Calculated properties

Within PBEsol, PbHg3Se4 in I-42m (remark: doubtful) is found to have a cell volume of 500.5 Å³ and a number of formula units Z of 2.
Within PBEsol, monoclinic K2AuCoO4 in Pm, No. 6 is found to have a cell volume of 147.1 Å³, a number of formula units Z of 1 and a volume per atom of 18.39 Å³.
Within r2SCAN, Mn3Ni in Pm-3m (remark: doubtful) is found to have a unit cell volume (4 atoms) of 41.43 Å³.
Within r2SCAN+rVV10, monoclinic Ca3SiBr2 in C2/m, No. 12 is found to have a conventional cell volume (24 atoms) of 691.0 Å³.
Within rVV10, rock-salt LaSb in Fm-3m is found to have a volume of the conventional unit cell of 286.3 Å³ and a number of atoms in the cell of 8.
Within r2SCAN, LiHgMoO4 in P-1 is found to have a volume of the unit cell (Z = 2) of 223.9 Å³ and a volume per atom of 15.99 Å³.
Within r2SCAN+rVV10, BaMoF6 in R-3m is found to have a unit cell volume (hexagonal axes) of 351.3 Å³ and a number of formula units Z of 3.
tetragonal CuGa2AsTe2 in I-4m2, No. 119 was studied in PBEsol, where its unit cell volume equals 304.5 Å³ and its number of atoms in the cell equals 12.